When electrons in Ag2In2SiSe6 (Cc) is calculated with r²SCAN+SOC, the Seebeck coefficient at 900 K (doping 1e+18 per cm³) is -407 μV/K, the Seebeck coefficient at 900 K (doping 1e+19 per cm³) is -226 μV/K and the Seebeck coefficient at 900 K (doping 1e+20 per cm³) is -84 μV/K. When free holes in Ca5Al2P6 (Pbam) is calculated with r²SCAN+SOC (remark: The undoped crystal's own electrons and holes change the coefficient by 10 μV/K or more up to 10¹⁹ per cm³ at 900 K, and the second set's often at heavier doping and lower temperature too. Those values hang on the gap, and on giving electrons and holes the same relaxation time. r2SCAN usually makes a gap too narrow. HSE06 gives these bands a gap of 1.19 eV), the Seebeck coefficient at 900 K (doping 1e+18 per cm³) is 182 μV/K, the Seebeck coefficient at 900 K (doping 1e+19 per cm³) is 438 μV/K, the Seebeck coefficient at 900 K (doping 1e+20 per cm³) is 260 μV/K and the Seebeck coefficient at 900 K (doping 1e+21 per cm³) is 51 μV/K.